Calculated properties

| compound | system | functional | remark | highest zone-center phonon [cm-1] |
|---|---|---|---|---|
| L12 Ga3Sc | (111) in-plane biaxial strain of -1.5% | DFT (PBEsol) | without LO-TO splitting | 269 |